Crystal & Space group & Functional & Result \\
\hline
LiBi$_{2}$PtO$_{6}$ & P2$_{1}$/c & r2SCAN & average Bader volume of Li 3.2 Å³; average Bader volume of Bi 16.8 Å³; average Bader volume of Pt 11.7 Å³; average Bader volume of O 12.6 Å³ \\
CaAg$_{2}$ZrF$_{8}$ & I-4 & r2SCAN & energy above the ground-state hull 36 meV/atom; cohesive energy (E$_{coh}$) 4.84 eV per atom; density ρ 4.93 g cm⁻³ \\